Simulation summary

We ran GGA-PBEsol on the tetragonal IrCo5Ni (100) surface (I4mm, tetragonal) (6.3 Å film) and found that its net magnetization is 1.36 μB/atom. When trigonal ordered WNbS0.5Se3.5 (P3m1, trigonal) is calculated with r2SCAN+rVV10, the E_f is -0.83 eV per atom.